DFT results

- monoclinic Mg2Pt3O8 (space group No. 12), Dy substituting for Pt, site multiplicity 4, Wyckoff letter h, frac. coords 0 0.25 0.5: DD-RSH-CAM (remark: further charges may be stable; 4f levels left out) transition level above valence band (0/-1) 0.95 eV, transition level below conduction band (0/-1) 3.18 eV
- orthorhombic Y3AlO6 (space group No. 36), Y self-interstitial: r2SCAN with HSE06 band edges transition level above valence band (0/-1) 5.62 eV
- Ga7AlSb8 (space group F-43m), Si on Al's site: r2SCAN+rVV10 with HSE06 band edges transition level above valence band (+1/0) 0.92 eV, transition level below conduction band (+1/0) 0.01 eV
- tetragonal BaSr3Ti4O12 (space group No. 123), O vacancy, site multiplicity 2, Wyckoff letter h, frac. coords 0.5 0.5 0.25: r2SCAN with HSE06 band edges (remark: further charges may be stable; By its imaginary polar vibration the perfect crystal would distort at 0 K, and these numbers are for the undistorted form) transition level above valence band (+2/+1) 3.28 eV, transition level below conduction band (+2/+1) 0.00 eV, transition level above valence band (+1/0) 3.29 eV, transition level below conduction band (+1/0) 0.00 eV
- 4H-SiC (space group No. 186), Be substituting for C, 2a (0, 0, 0.19): DD-RSH-CAM (remark: further charges may be stable) transition level above valence band (0/-1) 1.87 eV, transition level below conduction band (0/-1) 1.49 eV, transition level above valence band (-1/-2) 2.40 eV, transition level below conduction band (-1/-2) 0.96 eV; vs experiment: SiC (6H, P63mc): defect level above the valence band = 0.6 eV (for Be, acceptor, second level, thermal ionisation); SiC (phase not stated): defect level above the valence band = 0.6 eV (for Be, acceptor, simplified-model analysis, Hall measurements), defect level above the valence band = 0.42 eV (for Be, acceptor, first of two levels, simplified model analysis, Hall measurements), defect level above the valence band = 0.6 eV (for Be, acceptor, second of two levels, simplified model analysis, Hall measurements)
- CsRb2CdH5 (space group I4/mcm), Cr on Cd's site: r2SCAN with HSE06 band edges transition level above valence band (+1/0) 0.47 eV, transition level below conduction band (+1/0) 3.32 eV, transition level above valence band (0/-1) 2.49 eV, transition level below conduction band (0/-1) 1.30 eV
- tetragonal Li2CN2 (space group No. 139), S substituting for N: HSE transition level above valence band (+1/0) 2.91 eV, transition level below conduction band (+1/0) 1.98 eV, transition level above valence band (0/-1) 3.31 eV, transition level below conduction band (0/-1) 1.58 eV
- monoclinic Ho2Si4CN6 (space group No. 14), N vacancy, crystallographic site 4e, x/a = 0.26, y/b = 0.53, z/c = 0.78: r2SCAN with HSE06 band edges (remark: further charges may be stable; 4f levels left out) transition level above valence band (+3/+1) 1.07 eV, transition level below conduction band (+3/+1) 3.35 eV, transition level above valence band (+1/0) 3.52 eV, transition level below conduction band (+1/0) 0.90 eV, transition level above valence band (0/-1) 3.54 eV, transition level below conduction band (0/-1) 0.88 eV
- CdIn4As4S (space group R3m), C on As's site, site 3a at 0 0 0.75: DD-RSH-CAM transition level above valence band (0/-1) 0.04 eV, transition level below conduction band (0/-1) 0.52 eV
- monoclinic AuGeAs (space group No. 5), S substituting for As: HSE transition level above valence band (+1/0) 0.45 eV, transition level below conduction band (+1/0) 0.00 eV
- β-Ga2O3 (space group No. 12), Hf substituting for Ga paired with Be substituting for Ga: PBE0 transition level above valence band (+1/0) 1.12 eV
- tetragonal BiOCl, Cl self-interstitial: r2SCAN+rVV10 with HSE06 band edges transition level above valence band (+1/-1) 1.88 eV, transition level below conduction band (+1/-1) 1.70 eV
- rhombohedral CdIn4As4Se (space group No. 160), As vacancy, 3a (0, 0, 0.05): r2SCAN+rVV10 with HSE06 band edges (remark: further charges may be stable) transition level above valence band (+3/+1) 0.01 eV, transition level below conduction band (+3/+1) 0.42 eV, transition level above valence band (+1/0) 0.43 eV, transition level below conduction band (+1/0) 0.01 eV
- triclinic Ge3Si13 (space group No. 1), Sb substituting for Ge, 1a (0.5, 0.82, 0.06): r2SCAN with HSE06 band edges (remark: further charges may be stable) transition level above valence band (+1/0) 1.08 eV, transition level below conduction band (+1/0) 0.03 eV
- triclinic Li4WO5 (space group No. 2), vanadium substituting for Li, site multiplicity 2, Wyckoff letter i, coordinates 0.07, 0.19, 0.7: r2SCAN with HSE06 band edges (remark: further charges may be stable) transition level above valence band (+4/+3) 2.14 eV, transition level below conduction band (+4/+3) 2.92 eV, transition level above valence band (+3/+2) 2.49 eV, transition level below conduction band (+3/+2) 2.57 eV, transition level above valence band (+2/+1) 3.40 eV, transition level below conduction band (+2/+1) 1.66 eV
- Ba2GeSb4S10 (space group P42/mbc), S vacancy, site 16i at 0.02 0.32 0.13: r2SCAN+rVV10 with HSE06 band edges (remark: further charges may be stable) transition level above valence band (+2/0) 0.61 eV, transition level below conduction band (+2/0) 1.25 eV
- Rb2NaAl6F21 (space group C2), Mg on Na's site: DD-RSH-CAM (remark: further charges may be stable; By its imaginary polar vibration the perfect crystal would distort at 0 K, and these numbers are for the undistorted form) transition level above valence band (+1/-1) 13.51 eV, transition level below conduction band (+1/-1) 1.06 eV
- Sc2GeTe4 (space group C2/m), interstitial Sc: HSE transition level above valence band (+3/+2) 0.63 eV, transition level below conduction band (+3/+2) 0.17 eV
- Ba3(AsO4)2 (space group R-3m), F on O's site, site 6c at 0 0 0.33: r2SCAN with HSE06 band edges transition level above valence band (+1/-1) 3.60 eV, transition level below conduction band (+1/-1) 2.68 eV
- rhombohedral Ba2NdSbO6 (space group No. 148), Si substituting for Sb: HSE (remark: 4f levels left out) transition level above valence band (0/-1) 1.35 eV, transition level below conduction band (0/-1) 4.38 eV
- tetragonal Li2GeF6 (space group No. 136), Ge self-interstitial: HSE (remark: further charges may be stable) transition level above valence band (+4/+2) 2.67 eV, transition level below conduction band (+4/+2) 6.14 eV, transition level above valence band (+2/0) 5.76 eV, transition level below conduction band (+2/0) 3.05 eV
- rhombohedral Ag2Ta4O11 (space group No. 167), Ni substituting for Ta, Wyck. 6b, frac. coords. 0 0 0: r2SCAN with HSE06 band edges transition level above valence band (-2/-3) 1.53 eV, transition level below conduction band (-2/-3) 2.60 eV
- tetragonal Al4C2SeS (space group No. 82), N substituting for S: HSE (remark: further charges may be stable) transition level above valence band (0/-1) 0.35 eV, transition level below conduction band (0/-1) 1.94 eV
- β-ZrNBr, O substituting for Br: HSE (remark: further charges may be stable) transition level above valence band (+1/-1) 0.23 eV, transition level below conduction band (+1/-1) 2.14 eV
- triclinic InGa3O6 (space group No. 2), Mg substituting for Ga, site multiplicity 2, Wyckoff letter i, coordinates 0.42, 0.69, 0.82: r2SCAN with HSE06 band edges transition level above valence band (0/-1) 1.30 eV, transition level below conduction band (0/-1) 2.46 eV
- tetragonal VO(PO4) (space group No. 85), vanadium self-interstitial: HSE (remark: further charges may be stable) transition level above valence band (+4/+2) 1.27 eV, transition level below conduction band (+4/+2) 1.83 eV, transition level above valence band (+2/0) 1.48 eV, transition level below conduction band (+2/0) 1.62 eV
- Ba6SrZr(BO3)6 (space group R-3), Li on Sr's site: DD-RSH-CAM (remark: further charges may be stable) transition level above valence band (0/-1) 2.40 eV, transition level below conduction band (0/-1) 5.57 eV
- 1T-HfS2 (space group No. 164), N substituting for S: HSE transition level above valence band (0/-1) 0.03 eV, transition level below conduction band (0/-1) 1.85 eV
- rhombohedral HgGa4P4Se (space group No. 160), Si substituting for Ga, 3a (0, 0, 0.8): DD-RSH-CAM transition level above valence band (+1/0) 1.75 eV, transition level below conduction band (+1/0) 0.00 eV
- orthorhombic Li3BS3 (space group No. 62), S self-interstitial: HSE transition level above valence band (+2/0) 0.45 eV, transition level below conduction band (+2/0) 3.68 eV, transition level above valence band (0/-2) 2.67 eV, transition level below conduction band (0/-2) 1.47 eV
- AlAs, Ge substituting for As: r2SCAN with HSE06 band edges transition level above valence band (0/-1) 0.64 eV, transition level below conduction band (0/-1) 1.45 eV
- orthorhombic BiO(IO3) (space group No. 29), S substituting for O, 4a (0.15, 0.7, 0.23): HSE transition level above valence band (+4/+2) 1.34 eV, transition level below conduction band (+4/+2) 2.20 eV, transition level above valence band (+2/0) 2.04 eV, transition level below conduction band (+2/0) 1.51 eV